DFT results

| Crystal | Symmetry | Functional | n(0) | Optical dielectric constant | n at 589 nm | Static electronic birefringence | Δn(589 nm) | Abbe number |
|---|---|---|---|---|---|---|---|---|
| C₁₄H₁₄Cl₂CuN₂O | P2₁, No. 4 | r²SCAN+rVV10 shifted to the HSE06 gap | 1.79 | 3.21 | 1.84 | 0.296 | 0.330 | 22 |